First-principles data

When Mg2Sc3Cu in P4/mmm is calculated with r2SCAN, the unit cell volume (Z = 1) is 127.9 Å³ and the volume per atom is 21.32 Å³.
We ran r²SCAN+U on Ni3O4 in C2/m, No. 12 and found that its unit cell volume (Z = 4) is 273.6 Å³ and its volume per atom is 9.770 Å³.
We ran GFN1-xTB (tight binding) on ordered Ga0.875Al0.125P in P-4m2, No. 115 and found that its unit cell volume is 358.3 Å³ and its number of atoms in the cell is 16.
When LuCuSi in P6_3/mmc, No. 194 is calculated with PET-MAD-S 1.6 (machine-learned potential), the unit cell volume (6 atoms) is 104.3 Å³ and the volume per atom is 17.38 Å³.
We ran r2SCAN on SnIn2Se2Te2 in I-4m2, No. 119 and found that its unit cell volume is 409.4 Å³ and its number of atoms in the cell is 14.
We ran r2SCAN on Pt2Ir2SiGe3 in Pm, No. 6 and found that its unit cell volume is 125.4 Å³, its number of formula units Z is 1 and its volume per atom is 15.68 Å³.
We ran r2SCAN on Zr4RuPd in P4/mmm, No. 123 and found that its unit cell volume is 117.2 Å³, its number of atoms in the cell is 6 and its volume per atom is 19.53 Å³.
We ran rVV10 on Al2Te3 in R-3m, No. 166 and found that its unit cell volume (hexagonal axes, Z = 3) is 423.1 Å³ and its volume per atom is 28.21 Å³.
When Li2CuNi7TiO11 in P1, No. 1 is calculated with r2SCAN, the unit cell volume is 196.9 Å³ and the number of atoms in the cell is 22.
We ran vdW-DF3-opt2 on 3R-ZrCl2 and found that its unit cell volume (hexagonal axes, Z = 3) is 189.9 Å³ and its volume per atom is 21.10 Å³.
When Ca2Pd3Ga in R-3m is calculated with r2SCAN, the unit cell volume (hexagonal axes, 18 atoms) is 337.3 Å³.
We ran r²SCAN+rVV10 on Rb2TeS2 in Imm2, No. 44 and found that its unit cell volume (Z = 2) is 313.8 Å³.
When RbEuCr2O8 in C2/m, No. 12 is calculated with r2SCAN, the unit cell volume (Z = 2) is 442.6 Å³.
We ran MS-PBEl on HfTiMo2N2 in Pm, No. 6 and found that its unit cell volume is 76.35 Å³ and its number of formula units Z is 1.
When Zn2Hg2S3Se in Pmm2, No. 25 is calculated with PET-MAD-S 1.6 (machine-learned potential), the unit cell volume is 187.4 Å³ and the number of formula units Z is 1.
We ran LDA on Hf2TiMnAl3 in P6mm, No. 183 (remark: doubtful) and found that its unit cell volume (7 atoms) is 110.7 Å³.
When Ta2MoCo in Fm-3m, No. 225 is calculated with PBEsol, the unit cell volume is 242.9 Å³ and the number of atoms in the cell is 16.
When RbMgBiBr6 in P312, No. 149 is calculated with LAK, the unit cell volume is 331.8 Å³ and the number of formula units Z is 1.
We ran r2SCAN on BaMg(CO3)2 in R-3c and found that its unit cell volume (hexagonal axes) is 732.0 Å³ and its number of formula units Z is 6.
We ran r2SCAN on GaWN3 in Cmme, No. 67 and found that its unit cell volume (Z = 4) is 353.2 Å³.
When Na6PdI8 in Fm-3m, No. 225 is calculated with r²SCAN+rVV10, the unit cell volume is 2021 Å³ and the number of formula units Z is 4.
When Dy2Cu2In in P4/mbm, No. 127 is calculated with r2SCAN, the unit cell volume (10 atoms) is 207.4 Å³.
We ran r2SCAN on MnPd2Zn in P4/mmm, No. 123 and found that its unit cell volume is 57.92 Å³ and its number of atoms in the cell is 4.
We ran PBEsol on Fr2NiCl6 in Fm-3m and found that its unit cell volume is 1086 Å³, its number of atoms in the cell is 36 and its volume per atom is 30.16 Å³.
When MoNi in P4/mmm is calculated with LDA, the unit cell volume is 24.88 Å³ and the number of formula units Z is 1.
We ran r²SCAN+rVV10 on CaAuAs in P63/mmc and found that its unit cell volume (Z = 2) is 131.9 Å³ and its volume per atom is 21.99 Å³.
When SnS2 in I-42d, No. 122 is calculated with r²SCAN+rVV10, the unit cell volume is 324.8 Å³, the number of atoms in the cell is 12 and the volume per atom is 27.07 Å³.
We ran N12 on Ag5Ni3 in P2/m and found that its unit cell volume (8 atoms) is 116.2 Å³ and its volume per atom is 14.53 Å³.
We ran PET-MAD-S 1.6 (machine-learned potential) on ZnSn3Te4 in P4/mmm, No. 123 and found that its unit cell volume (8 atoms) is 242.4 Å³.
We ran PBEsol on Sc2Ru3Al in Cmmm, No. 65 and found that its unit cell volume is 179.7 Å³ and its number of atoms in the cell is 12.
We ran r²SCAN+rVV10 on BaSn2F6·H2O in P-1, No. 2 and found that its unit cell volume (24 atoms) is 361.4 Å³.
When LaRh3Si7 in R-3c, No. 167 is calculated with r2SCAN, the unit cell volume (hexagonal axes) is 1032 Å³ and the number of atoms in the cell is 66.